Calculations on Ca2GaN [Cmcm] with DFT (r2SCAN) yield a wavelength of the dip in R(λ) of 520 nm and a reflectance R(λ_dip) of 31 %. Calculations on the O-Hf pair (O(i)–Hf(Y)) in cubic yttrium oxide [Ia-3, no. 206] with hybrid DFT (HSE06) yield a defect magnetic moment μ in the q = +2 state of 1 μ_B, a defect magnetic moment μ in the q = +1 state of 0 μ_B, a defect magnetic moment μ in the q = -1 state of 0 μ_B and a defect magnetic moment μ in the q = -2 state of 1 μ_B. With rev-vdW-DF2, we obtain for ordered HfS1.5Te0.5 [P3m1, no. 156] a compression modulus of 37 GPa. Calculations on a Ti substitutional on Al (TiAl) in AlTlSiO4 [Pnma, no. 62] with hybrid DFT (HSE06) (remark: further charges may be stable) yield a (+/0) donor level above the valence band of 4.18 eV and a (+/0) donor level below the conduction band of 0.65 eV. Calculations on the samarium terbium yttrium nitride SmTb2YN4 [P2/m, no. 10] with DFT (r2SCAN) (remark: 4f levels left out) yield a computed smallest direct gap of 0.32 eV. With DFT (r2SCAN), we obtain for CaNi6As4 [P-6m2] (remark: metallic, and in good metals electrons carry most of the heat) a B/G of 2.66, a speed of longitudinal sound waves of 5.37 km s⁻¹, a speed of sound (transverse waves) of 2.69 km s⁻¹, an average sound velocity of 3.02 km s⁻¹, a ΘD of 375 K and a κL,min of 1.0 W/(m K). With DFT (r2SCAN), we obtain for Al3O3(PO4) [R3m] a strongest infrared line wavenumber of 1193 cm⁻¹, an IR intensity of the most intense mode of 1843 km/mol, a total intensity of the IR-active modes of 8836 km/mol and a highest longitudinal-optic (LO) polar mode frequency of 1275 cm⁻¹. With r²SCAN and r²SCAN+rVV10, we obtain for MoTeSe [R3m, no. 160] a largest component of the Pockels tensor of 8.00 pm/V, a largest product of the cubed refractive index and the Pockels coefficient of 178 pm/V and a highest n³r normalized by the relative permittivity in the field direction of 22.0 pm/V. With TASK, we obtain for AlZnSbTe [R3m, no. 160] a conduction-band effective mass of 0.18 m_0. Calculations on Zr4TaAl3 intermetallic [I4/mcm, no. 140] with DFT (r2SCAN) yield a n(Zr 4d) per atom summed over filled states of 3.1, a centre of gravity of the occupied Zr 4d states with respect to the Fermi energy of -1.43 eV, a n(Ta 5d) per atom summed over filled states of 4.0, a centre of gravity of the occupied Ta 5d states with respect to the Fermi energy of -1.70 eV, a n(Al 3p) per atom summed over filled states of 2.4 and a centre of gravity of the occupied Al 3p states with respect to the Fermi energy of -2.04 eV. With hybrid DFT (HSE06), we obtain for chalcopyrite BeSiN2 [I-42d] a wavenumber of the lowest-lying optical phonon at the Brillouin zone centre (negative if imaginary) of 456.2 cm⁻¹. Calculations on the yttrium iron telluride Y5Fe2Te2 [Cmcm, no. 63] with r²SCAN+rVV10 yield a maximum integrated spin magnetization within an atomic sphere of 2.35 μ_B.